W5Co (space group Cmmm)
functional: DFT-PBEsol
conventional cell volume (12 atoms): 179.0 Å³